Simulation summary

r2SCAN run on Heusler Ni2HfGa finished: volume of the conventional unit cell = 218.6 Å³, number of formula units Z = 4, volume per atom = 13.66 Å³
r2SCAN+rVV10 run on monoclinic MgSnSb (#8) finished: unit cell volume (Z = 4) = 382.9 Å³
r2SCAN run on tetragonal BeMg3S4 (#121) finished: conventional cell volume = 324.8 Å³, number of atoms in the cell = 16
PBEsol run on monoclinic Au2AgCuIn2 (#5) finished: unit cell volume (Z = 2) = 215.6 Å³, volume per atom = 17.97 Å³
r2SCAN run on tetragonal VMo2Si2 (#127) finished: volume of the unit cell (10 atoms) = 139.8 Å³, volume per atom = 13.98 Å³
r2SCAN run on orthorhombic Y2Pt3Zn (#26) finished: unit-cell volume (Z = 2) = 233.5 Å³
PBE+D3(BJ) run on monoclinic Bi2Sb2S3Te3 (#12) finished: volume of the conventional unit cell = 578.6 Å³, number of atoms in the cell = 20
r2SCAN run on monoclinic K3TbDy2O6 (#12) finished: cell volume V (Z = 2) = 385.7 Å³
PBE run on orthorhombic Tb6Ni2Sn (#71) finished: conventional cell volume (36 atoms) = 926.6 Å³, volume per atom = 25.74 Å³
HSE06 run on NaAlS2 (I-42d) finished: volume of the conventional unit cell (Z = 4) = 364.6 Å³, volume per atom = 22.79 Å³
rev-vdW-DF2 run on fcc copper finished: cell volume V = 46.83 Å³, number of atoms in the cell = 4
PET-OMAD-S (machine-learned potential) run on ZrNbSi2Bi2 (P4mm) finished: volume of the conventional unit cell = 120.2 Å³, number of formula units Z = 1
PBEsol run on trigonal ZnIr2Sn2 (#164) finished: unit-cell volume (5 atoms) = 89.53 Å³
HSE06 run on cubic Sn4GaS8 (#216) finished: unit cell volume (52 atoms) = 1228 Å³, volume per atom = 23.62 Å³
r2SCANh run on rhombohedral ZnAl31As31Po (#160) finished: unit cell volume (hexagonal axes) = 4414 Å³, number of atoms in the cell = 192
MACE-MPA-0 (machine-learned potential) run on rhombohedral Pt3Au2 (#166) finished: cell volume (hexagonal axes, Z = 3) = 248.0 Å³
r2SCAN+D4 run on (C4H8O4)Cl2 (P-1) finished: cell volume (Z = 1) = 191.7 Å³, volume per atom = 10.65 Å³
PET-OMat-S (machine-learned potential) run on rhombohedral In2Ga2Sb3P (#160) finished: unit cell volume (hexagonal axes, 24 atoms) = 743.3 Å³
r2SCAN+rVV10 run on tetragonal Si3As2Se3 (#81) finished: cell volume = 367.8 Å³, number of formula units Z = 2, volume per atom = 22.99 Å³
r2SCAN+U+rVV10 run on monoclinic KCuMgCl5 (#15) finished: unit-cell volume (Z = 4) = 780.2 Å³
r2SCAN run on orthorhombic Mo2Ru3Cu2Rh (#38) finished: unit cell volume (16 atoms) = 217.1 Å³, volume per atom = 13.57 Å³
rev-vdW-DF2 run on tetragonal lead selenide (#139) finished: unit-cell volume (4 atoms) = 117.4 Å³, volume per atom = 29.35 Å³
LDA run on rhombohedral BiGaSeTe2 (#166) finished: unit cell volume (hexagonal axes, 30 atoms) = 830.9 Å³, volume per atom = 27.70 Å³
r2SCAN+rVV10 run on monoclinic Li4Zn2GaAsS8 (#5) finished: unit cell volume = 636.8 Å³, number of atoms in the cell = 32, volume per atom = 19.90 Å³
r2SCAN run on FePd2Se2 (Ibam) (remark: doubtful) finished: unit cell volume = 333.7 Å³, number of formula units Z = 4
r2SCAN run on monoclinic Os8Al4Ge3Si6 (#15) finished: volume of the conventional unit cell = 1204 Å³, number of atoms in the cell = 84
r2SCAN run on triclinic zinc thiogallate (#2) finished: unit cell volume (Z = 2) = 295.8 Å³
PET-OMAD-S (machine-learned potential) run on rhombohedral AgAu4CuSn6 (#146) finished: unit-cell volume (hexagonal axes) = 785.1 Å³, number of formula units Z = 3
r2SCAN+rVV10 run on trigonal PtWSe4 (#149) finished: unit cell volume (Z = 12) = 1600 Å³
r2SCAN run on tetragonal HfZr3S8 (#115) finished: unit cell volume = 248.1 Å³, number of formula units Z = 1
TM run on monoclinic BaCa3Au2O4Cl2 (#6) finished: volume of the unit cell (12 atoms) = 243.3 Å³, volume per atom = 20.27 Å³
PBEsol+U run on monoclinic LiCuO2 (#12) finished: unit cell volume (Z = 2) = 71.79 Å³, volume per atom = 8.973 Å³